Computed values

r²SCAN gives K$_{3}$O$_{7}$Si$_{2}$Tb (P6$_{3}$/mcm, No. 193) an elastic tensor component C$_{11}$ of 162 GPa, an elastic tensor component C$_{12}$ of 66.9 GPa, an elastic tensor component C$_{13}$ of 58.2 GPa, an elastic tensor component C$_{33}$ of 173 GPa and an elastic tensor component C$_{44}$ of 48.2 GPa.

SevenNet-l3i5 (machine-learned potential) gives PbSe$_{4}$Sr$_{4}$Te (I4/m, No. 87) a shear modulus (VRH average) of 18.79 GPa, a Young's modulus (Voigt–Reuss–Hill average) of 48.16 GPa, a single-crystal elastic constant C11 of 71.85 GPa, a single-crystal elastic constant C12 of 22.36 GPa, a single-crystal elastic constant C13 of 15.29 GPa and a single-crystal elastic constant C33 of 81.56 GPa.

r²SCAN predicts that F$_{6}$MgZn$_{2}$ (001) (P4$_{2}$/mnm, No. 136) (top layer ZnF$_{2}$, then MgF$_{2}$) has a surface energy γ of 0.85 J/m2.

r²SCAN predicts that MgPd$_{2}$Sr$_{2}$ (Fdd2, No. 43) has an unscreened Drude plasma frequency ħω_p of 3.28 eV, a minimum unscreened plasma energy over polarizations of 3.02 eV, a first (lowest) plasmon energy of 6.53 eV, a plasmonic quality factor −ε$_{1}$/ε$_{2}$ at 633 nm of 0.91, a total solar absorptance of an opaque surface of 38 % and a visible light transmittance of a 10 nm film of 49 %.

r²SCAN+rVV10 predicts that K$_{2}$MgNp$_{2}$Se$_{6}$ (C2/m, No. 12) has a conduction-band density-of-states effective mass of 24 mₑ, a CB effective density of states at 300 K of 3e+21 cm^-3, a gap to the next-higher conduction band in the same spin channel of 0.00 eV, a hole mass of 4.0 mₑ, a m$_{dh}$* of 8.1 mₑ and a N$_{v}$ at 300 K of 5.8e+20 cm^-3.

r²SCAN gives BaPd$_{2}$SbSn (P2$_{1}$/m, No. 11) a minimum palladium–antimony bond distance d$_{min}$ of 2.68 Å, a minimum palladium–tin bond distance d$_{min}$ of 2.74 Å and a minimum barium–palladium bond distance d$_{min}$ of 3.41 Å.

SevenNet-0 (machine-learned potential) gives MgTaAg6 (P4/mmm) (on the lattice of MgTaPd6) a bulk modulus K of 195 GPa.

DFT-LDA gives VFeRhPt (Pmmm) (remark: doubtful) an electronic density of states near the Fermi level (within about 0.2 eV) of 0.821 states/eV per atom, an avg. Fermi velocity v$_{F}$ of 2.994 10⁵ m/s, a spin polarization near the Fermi level of -28.00 %, a largest local spin magnetic moment μ$_{spin}$ of 1.974 Bohr magnetons, a magnetocrystalline anisotropy energy E$_{MCA}$ (positive favors an easy axis) of -0.705 meV/atom and a volumetric magnetocrystalline anisotropy K$_{mc}$ (positive for easy axis, negative for easy plane) of -8.890 MJ/m³.

r²SCAN predicts that Hf$_{2}$NbSn (P4/mmm, No. 123) has a mean atomic volume of 20.7 Å^3/atom.

WC predicts that the (11-20) surface of HfTeH2 (R3m) (10.6 Å film) has a theoretical band gap of 1.01 eV.

r²SCAN gives Mg$_{5}$MnS$_{6}$ (C2/m, No. 12) a formation energy of -1.57 eV/atom.

r²SCAN+rVV10 predicts that InI2 (Pnna) (remark: without LO-TO splitting) has a highest optical phonon frequency at Γ of 193 cm^-1.

r²SCAN predicts that In$_{3}$La$_{4}$Rh (P4/mmm, No. 123) has an unscreened Drude plasma frequency ħω_p of 3.41 eV, a minimum unscreened plasma energy over polarizations of 2.39 eV, a first (lowest) plasmon energy of 11.33 eV, a plasmonic quality factor −ε$_{1}$/ε$_{2}$ at 633 nm of 0.10, a total solar absorptance of an opaque surface of 41 % and a visible light transmittance of a 10 nm film of 23 %.

r²SCAN gives AuPSr (100) (I4$_{1}$md, No. 109) (4.3 Å film) an E$_{vac}$ − E$_{CBM}$ of 1.58 eV.

HSE gives a Li$_\text{i}$ center in wurtzite BeSe an ε(0/+1) − E$_{v}$ of 4.02 eV and an E$_{c}$ − ε(0/+1) of 0.10 eV.

r²SCAN predicts that Lu$_{5}$O$_{12}$Y$_{3}$ (I2$_{1}$2$_{1}$2$_{1}$, No. 24) (at 600 K) has a 50% thermal conductivity accumulation frequency of 50 cm^-1 and a 90% thermal conductivity accumulation frequency of 94 cm^-1.

r²SCAN gives Ga$_{6}$Y$_{5}$ (Cmmm, No. 65) a N(E$_{F}$) of 0.49 per eV per atom.

r²SCAN gives H$_{6}$PdSr$_{2}$ (I4/mmm, No. 139) a real part of the dielectric function at 633 nm of -1.0 and an imaginary part of the dielectric constant at a wavelength of 633 nm of 0.68.

GGA-PBEsol gives B$_{8}$NbV (C2/m, No. 12) (at 3 GPa) a lowest optical phonon frequency at Γ (imaginary shown as negative) of 236.8 cm^-1.

r²SCAN predicts that BIn$_{2}$Sc$_{6}$ (Fm$\bar{3}$m, No. 225) has a shear modulus G of 51.6 GPa, an E-modulus of 124 GPa, a Poisson's ratio ν of 0.20, a density ρ of 4.35 g cm⁻³, a K of 70.2 GPa and a universal anisotropy index A^U of 0.19.

r²SCAN with HSE06 band edges predicts that a V$_\text{Ga}$ center in AgCuGa$_{2}$O$_{4}$ (P$\bar{6}$m2, No. 187) (remark: further charges may be stable) has an ε(-3/-2) − E$_{v}$ of 0.66 eV and an E$_{c}$ − ε(-3/-2) of 0.99 eV.

GGA-PBEsol gives C$_{4}$TiW$_{2}$Zr (P2/m, No. 10) an electronic density of states near the Fermi level (within about 0.2 eV) of 0.298 states/eV per atom, a shear modulus (VRH average) of 218.3 GPa, a Young's modulus (Voigt–Reuss–Hill average) of 533.0 GPa, a Hill-averaged Poisson ratio of 0.221, a polycrystalline longitudinal sound velocity of 7.514 km s⁻¹ and a polycrystalline transverse sound velocity of 4.497 km s⁻¹.

r²SCAN+rVV10 gives B2 ErMg(110) on top of orthorhombic InVO$_{4}$(011) (remark: this method failed a lab check: work of separation) an interfacial work of separation of 3.05 J/m2.

r²SCAN with HSE06 band edges gives Na on Al's site in wurtzite AlN (P63mc) (in the growth that favours it most) (remark: further charges may be stable) a defect formation energy at mid-gap of 3.39 eV.

r²SCAN+rVV10 predicts that La7CoCl12 (R-3) has an energy above the hull (EAH) of 109 meV/atom, a cohesive energy of 4.78 eV/atom and a density ρ of 3.65 g cm⁻³.

r²SCAN predicts that V2Ir3Al (P4/mmm) has a mean atomic volume of 13.7 Å^3/atom.

HSE12s gives Ag$_{2}$CdGeSe$_{2}$Te$_{2}$ (Fmm2, No. 42) a theoretical minimum direct band gap of 0.572 eV.

r²SCAN predicts that Cu$_{2}$GeHgSSe$_{3}$ (Cm, No. 8) has a √⟨u_a²⟩ of Cu at 298 K of 0.140 Å, a u$_{rms}$(Cu) along b at 298 K of 0.130 Å, a square root of the c-axis mean-square displacement (MSD) of Cu at 298 K of 0.142 Å, a √⟨u_a²⟩ of Hg at 298 K of 0.159 Å, a u$_{rms}$(Hg) along b at 298 K of 0.141 Å and a square root of the c-axis mean-square displacement (MSD) of Hg at 298 K of 0.156 Å.

r²SCAN + spin-orbit coupling gives C$_{10}$H$_{6}$Ag$_{2}$N$_{10}$O$_{6}$ (C2/c, No. 15) a r²SCAN bandgap including SOC of 0.83 eV.

r²SCAN+rVV10 predicts that cubic Lu$_{2}$O$_{3}$(100) on top of cubic SnTe(100) has an interfacial work of separation of 1.21 J/m2, a d$_{min}$ (film–substrate) of 2.01 Å and a dipole-induced potential shift at the interface of -0.95 eV.

r²SCAN gives interstitial iron (Fe$_\text{i}$) diffusion in SeZn (singly positive, unpaired electrons: 3) (remark: The search reached its limit of time before it had tried every likely hop, so a lower path is likelier than usual) a 3D migration energy barrier E$_{m}$ of 0.41 eV.

HSE gives a Cr$_\text{Ga}$ center in BaGa$_{2}$O$_{8}$Si$_{2}$ (C2/c, No. 15) (site 8f at 0.13 0.43 0.89) an ε(+1/+2) − E$_{v}$ of 0.51 eV, an E$_{c}$ − ε(+1/+2) of 5.49 eV, an ε(0/+1) − E$_{v}$ of 2.91 eV, an E$_{c}$ − ε(0/+1) of 3.09 eV, an ε(-1/0) − E$_{v}$ of 4.79 eV and an E$_{c}$ − ε(-1/0) of 1.21 eV.